DFT results

* Sc2IrPd3Si4 (space group P-4m2): r²SCAN R(450 nm) 49 %, R(550 nm) 51 %, R(633 nm) 51 %, R(650 nm) 51 %